DFT results

r2SCAN+rVV10 predicts that P63/mmc TaS2(0001) on Pnna SnWO4(010) (remark: this method failed a lab check: work of separation) has a work of separation of 0.253 J/m².